monoclinic HfO2 (space group No. 14), Y_Hf-Si_Hf complex by HSE06 (remark: some electrons of Si_Hf–Y_Hf(-3) may be the host's own; shallow levels aren't counted) => minimum stable defect charge q -3 e
Si, C_i-Zn_Si complex by HSE06 (remark: Zn_Si–C_i can rearrange into a lower defect; shallow levels aren't counted) => minimum stable defect charge q -2 e
wurtzite AlN (space group P63mc), Be on Al's site next to C on N's site by HSE06 (remark: shallow levels aren't counted) => minimum stable defect charge q -2 e
GaN, Zn_Ga-As_N complex by HSE06 (remark: As_N–Zn_Ga can rearrange into a lower defect; shallow levels aren't counted) => minimum stable defect charge q -1 e
rutile SnO2 (space group P42/mnm), vacancy of O next to a vacancy of O by HSE06 (remark: shallow levels aren't counted) => minimum stable defect charge q 2 e
tetragonal SrTiO3, point defect V_Sr by HSE06 (remark: sensitive to the host's soft mode; the perfect host can distort, which the reference lacks; shallow levels aren't counted) => minimum stable defect charge q -2 e
sapphire (Al2O3), N_O-N_O complex by HSE06 (remark: shallow levels aren't counted) => minimum stable defect charge q -2 e
low quartz (SiO2), Hf_Si-As_Si complex by HSE06 (remark: As_Si–Hf_Si(-1) has rearranged away from the named sites; the host may rearrange around As_Si–Hf_Si(-1); shallow levels aren't counted) => minimum stable defect charge q -1 e